compound, space group, functional, result
radium zirconium sulfide (Ra₃Zr₂S₇), "I4/mmm, no. 139", r²SCAN+rVV10, hull distance 0.0 meV atom⁻¹; cohesive energy of the solid 5.39 eV atom⁻¹; volumetric mass density 5.47 g/cm^3; formation energy with SOC -2.179 eV atom⁻¹
Cs-In compound CsIn₃, "I4̄m2, no. 119", r²SCAN, hull distance 0.0 meV atom⁻¹; cohesive energy of the solid 2.25 eV atom⁻¹; volumetric mass density 5.53 g/cm^3